r2SCAN run on LaCdSbO (#129) finished: electron mass (in the ab plane) = 1.2 m_e, electron mass (along c) = 0.89 m_e